DFT results

Al2GaP2As in I4mm, tetragonal by rMS-RPBEl => volume of the conventional unit cell 206.3 Å³, number of atoms in the cell 12, volume per atom 17.19 Å³
CoPt in P-3m1, trigonal by r²SCAN => unit cell volume (4 atoms) 53.76 Å³
WVO4 in Cmmm, orthorhombic by MACE-MPA-0 (machine-learned potential) (remark: doubtful: it relaxed to a cell whose proportions differ from the given one's by over 8%) => conventional cell volume (12 atoms) 138.6 Å³
Au3Cu3Sn2 in P-6m2, hexagonal by MACE-MPA-0 (machine-learned potential) => conventional cell volume 140.3 Å³, number of atoms in the cell 8